DFT results

Ag2In2Si (Cm) by PET-OMAD-S (machine-learned potential) → unit cell volume 196.5 Å³, number of formula units Z 2
tetragonal AgNaSe (P4/nmm) by PBE → unit cell volume (Z = 2) 135.5 Å³
GeSiS4 (I-4) by MACE-MPA-0+D3(BJ) (machine-learned potential) → conventional cell volume 267.2 Å³, number of atoms in the cell 12
YbPt3 (Pm-3m) by OFR2 → unit cell volume 64.06 Å³, number of formula units Z 1
ScPd2Ga (P63/mmc) by LDA → unit cell volume 129.6 Å³, number of formula units Z 2
rhombohedral lead metastannate (PbSnO3) (R-3) by r2SCAN+rVV10 → unit cell volume (hexagonal axes) 491.7 Å³, number of atoms in the cell 30, volume per atom 16.39 Å³
orthorhombic ordered Hf0.75Zr0.25O2 (Pmm2) by PBE → volume of the conventional unit cell (12 atoms) 135.6 Å³, volume per atom 11.30 Å³
hexagonal zinc sulfide (ZnS) (P63/mmc) by r²SCAN → volume of the unit cell 65.65 Å³, number of atoms in the cell 4